Simulation summary

melt-quenched amorphous O0.6667Ge0.3333, substitutional nitrogen on the oxygen site (N_O) by HSE (remark: this method failed its lab check; a learned potential made the glass) -> SD of the (+1/0) level above E_V over sites 0.47 eV, SD of the (0/-1) level above E_V over sites 0.28 eV
melt-quenched amorphous O0.6364Zr0.1818Al0.1818, zirconium on the aluminum site (Zr_Al) by HSE (remark: this method failed its lab check; a learned potential made the glass) -> SD of the (+1/0) level above E_V over sites 0.15 eV, SD of the (0/-1) level above E_V over sites 0.21 eV, SD of the (+1/-1) level above E_V over sites 0.09 eV
melt-quenched amorphous O0.6364La0.1818Si0.1818, substitutional hafnium on the lanthanum site (Hf_La) by HSE (remark: this method failed its lab check; a learned potential made the glass) -> SD of the (+1/0) level above E_V over sites 0.42 eV, SD of the (0/-1) level above E_V over sites 0.44 eV, SD of the (+1/-1) level above E_V over sites 0.24 eV
amorphous HfO2, W on Hf's site by HSE (remark: this method failed its lab check; a learned potential made the glass) -> SD of the (+2/+1) level above E_V over sites 0.20 eV, SD of the (+1/0) level above E_V over sites 0.21 eV, SD of the (0/-1) level above E_V over sites 0.26 eV
amorphous HfAl2O5, holes trapped by the film itself by HSE (remark: this method failed its lab check; a learned potential made the glass) -> SD of the (+2/+1) level above E_V over sites 0.42 eV, SD of the (+1/0) level above E_V over sites 0.22 eV, SD of the (+2/0) level above E_V over sites 0.18 eV
melt-quenched amorphous O0.6Sr0.2Ti0.2, substitutional barium on the strontium site (Ba_Sr) by HSE (remark: this method failed its lab check; a learned potential made the glass) -> SD of the (+1/0) level above E_V over sites 0.24 eV
melt-quenched amorphous O0.6667Zr0.1667Si0.1667, vacancy on the oxygen site (V_O) by HSE (remark: this method failed its lab check; a learned potential made the glass) -> SD of the (+2/+1) level above E_V over sites 0.40 eV, SD of the (+1/0) level above E_V over sites 0.43 eV, SD of the (0/-1) level above E_V over sites 0.21 eV, SD of the (-1/-2) level above E_V over sites 0.42 eV, SD of the (+2/0) level above E_V over sites 0.32 eV
melt-quenched amorphous O0.6667Hf0.1667Si0.1667, native oxygen interstitial (O_i) by HSE (remark: this method failed its lab check; a learned potential made the glass) -> SD of the (+1/0) level above E_V over sites 0.31 eV, SD of the (0/-1) level above E_V over sites 0.30 eV, SD of the (-1/-2) level above E_V over sites 0.29 eV, SD of the (0/-2) level above E_V over sites 0.20 eV